We ran HSE on Co$_{2}$NiSi$_{3}$P$_{6}$ [C2, #5] and found that its ΔH$_{f}$ is -0.2 eV per atom.